* triclinic Ba4Si2SeS7 [P1, #1]: DFT-PBEsol mean clamped-ion dielectric constant 5.216, isotropically averaged refractive index n(λ → ∞) 2.284
* orthorhombic Na4Ag2Br5Cl [Cmmm, #65]: DFT-r2SCAN mean clamped-ion dielectric constant 3.344, isotropically averaged refractive index n(λ → ∞) 1.829
* rhombohedral LuCdPO [R-3m, #166]: DFT-r2SCAN (remark: doubtful) mean clamped-ion dielectric constant 7.883, isotropically averaged refractive index n(λ → ∞) 2.808
* Sr2ZnO3 [Immm]: DFT-PBEsol (remark: doubtful) mean clamped-ion dielectric constant 4.530, isotropically averaged refractive index n(λ → ∞) 2.128
* tetragonal silver indium ditelluride [I-42m, #121]: GAM (remark: doubtful) mean clamped-ion dielectric constant 7.524, isotropically averaged refractive index n(λ → ∞) 2.743 [measured: AgInTe2 (I-42d): electronic permittivity = 11.9 (298 K); AgInTe2 (chalcopyrite, I-42d): refractive index = 3.4]
* cubic LaNiBi [F-43m, #216]: DFT-PBEsol (remark: doubtful) mean clamped-ion dielectric constant 23.57, isotropically averaged refractive index n(λ → ∞) 4.855
* Mg3Y2O6 [R3m]: GAM mean clamped-ion dielectric constant 3.430, isotropically averaged refractive index n(λ → ∞) 1.852, ne − no -0.041
* rhombohedral Ba2AuN [R3m, #160]: DFT-PBEsol (remark: doubtful) mean clamped-ion dielectric constant 12.21, isotropically averaged refractive index n(λ → ∞) 3.494
* trigonal tristrontium diarsenide [P-3m1, #164]: DFT (LDA) (remark: doubtful) mean clamped-ion dielectric constant 9.146, isotropically averaged refractive index n(λ → ∞) 3.024
* BaAgBiSe3 [P21/m]: DFT-PBEsol (remark: doubtful) mean clamped-ion dielectric constant 10.02, directionally averaged lattice thermal conductivity κL at 300 K 0.960 W/(m K), direction-averaged lattice contribution to the thermal conductivity at 300 K with every element isotopically pure 0.961 W/(m K), isotropically averaged refractive index n(λ → ∞) 3.165
* MgZn3STe3 [R3m]: DFT-PBEsol (remark: doubtful) mean clamped-ion dielectric constant 7.678, isotropically averaged refractive index n(λ → ∞) 2.771
* tetragonal Ga2SiTe [I-42d, #122], -1% [001] uniaxial strain: DFT-PBEsol (remark: doubtful) mean clamped-ion dielectric constant 14.52, isotropically averaged refractive index n(λ → ∞) 3.811
* tetragonal BaCaIn2Al2Te8 [P422, #89], ε_biax = -3% in the (001) plane, all other strains zero: DFT-PBEsol (remark: doubtful) mean clamped-ion dielectric constant 10.08, isotropically averaged refractive index n(λ → ∞) 3.175
* tetragonal LiZn2ScSe4 [I-42m, #121], 0.5 GPa: SG4 mean clamped-ion dielectric constant 6.403, isotropically averaged refractive index n(λ → ∞) 2.530, ne − no 0.071
* NbS2H [R3m]: SOGGA mean clamped-ion dielectric constant 10.27, isotropically averaged refractive index n(λ → ∞) 3.205
* orthorhombic ZrSnO4 [Cmmm, #65]: r²SCAN+D3(BJ)-ATM mean clamped-ion dielectric constant 4.309, isotropically averaged refractive index n(λ → ∞) 2.076
* rhombohedral ZnHfO3 [R3c, #161]: HLE16 mean clamped-ion dielectric constant 4.127, isotropically averaged refractive index n(λ → ∞) 2.031, ne − no -0.016
* KLaSrF6 [P3]: EV93 mean clamped-ion dielectric constant 2.397, isotropically averaged refractive index n(λ → ∞) 1.548, ne − no 0.023